Calculated properties

crystal, symmetry, theory, result, measured
ordered LaIr₂Sn₀.₅Ge₁.₅, P-4m2, r2SCAN meta-GGA, energy above the convex hull 23 meV/atom; cohesive energy of the solid 5.93 eV atom⁻¹; total DOS at the Fermi energy 0.46 per eV per atom; unrenormalized Sommerfeld coefficient γ0 5.45 mJ/(mol K²); mass density 11.83 g/cm^3; formation energy with SOC -0.796 eV atom⁻¹, -
SnPd₅Mg₂Si₂, P4/mbm, r2SCAN meta-GGA, energy above the convex hull 69 meV/atom; cohesive energy of the solid 4.24 eV atom⁻¹; total DOS at the Fermi energy 0.30 per eV per atom; unrenormalized Sommerfeld coefficient γ0 7.1 mJ/(mol K²); mass density 7.69 g/cm^3; formation energy with SOC -0.582 eV atom⁻¹, -
VScO₄, Cmcm, DFT (PBEsol), lowest ω_opt(Γ) (< 0 if imaginary) 131.3 cm⁻¹; average linear CTE at room temperature 5.036 10⁻⁶/K; average Grüneisen parameter at room temperature 0.522; Cp(300 K) 110.16 J/(mol K); 298.15 K entropy 107.94 J/(mol K); mean electronic dielectric constant ε∞ 4.508, "VScO4 (zircon, I41/amd): linear thermal expansion coefficient = 3.9 10⁻⁶/K (along a, 293 to 1473 K, high-temperature XRD)"
ordered CaIn₁.₅Ga₀.₅, P3m1, r2SCAN meta-GGA, energy above the convex hull 21 meV/atom; cohesive energy of the solid 2.94 eV atom⁻¹; total DOS at the Fermi energy 0.13 per eV per atom; unrenormalized Sommerfeld coefficient γ0 0.87 mJ/(mol K²); mass density 5.35 g/cm^3, -